Calculated properties

| compound | space group | theory | result |
|---|---|---|---|
| Co2TmGe2 | I4/mmm | r2SCAN meta-GGA | shear modulus 81.6 GPa; Young's modulus 199 GPa; negative ratio of transverse to axial strain 0.22; crystal density 9.38 g/cc; bulk modulus B 117 GPa; universal anisotropy 0.09 |
| ScNi2BiO6 | Pmc21 | r2SCAN+U | shear modulus 53 GPa; Young's modulus 145 GPa |
| C10H14CdN8O2 | P-1 | r2SCAN+rVV10 | shear modulus 5.6 GPa; Young's modulus 14.8 GPa; negative ratio of transverse to axial strain 0.33; crystal density 1.85 g/cc; bulk modulus B 12.8 GPa; universal anisotropy 4.1 |
| Sc2ZrCu | P4/mmm | r2SCAN meta-GGA | shear modulus 40.1 GPa; Young's modulus 103 GPa; negative ratio of transverse to axial strain 0.29; crystal density 4.98 g/cc; bulk modulus B 79.8 GPa; universal anisotropy 0.33 |
| Sn3Zn3Sc2 | Pmmm | r2SCAN meta-GGA | shear modulus 29.8 GPa; Young's modulus 79.0 GPa; negative ratio of transverse to axial strain 0.32; crystal density 6.77 g/cc; bulk modulus B 74.6 GPa; universal anisotropy 0.35 |
| Cu2Ga2SeS3 | C2 | r2SCAN+rVV10 | shear modulus 37 GPa; Young's modulus 97 GPa |
| GaPtIrTi | I-4m2 | r2SCAN meta-GGA | shear modulus 95.0 GPa; Young's modulus 251 GPa; negative ratio of transverse to axial strain 0.32; crystal density 14.4 g/cc; bulk modulus B 235 GPa; universal anisotropy 1.1 |
| C12H12ClNO3 | P-1 | r2SCAN+rVV10 | shear modulus 5.9 GPa; Young's modulus 15.4 GPa; negative ratio of transverse to axial strain 0.32; crystal density 1.52 g/cc; bulk modulus B 12.4 GPa; universal anisotropy 5.9 |